Computed values

Within a photodiode's simulation (drift-diffusion, with HSE06's gap and AMSET on r2SCAN's bands), 2H β-copper(I) thiocyanate is found to have a bandwidth-efficiency product of 0.00 GHz and a quantum efficiency η at λ = 355 nm of 0.00 %.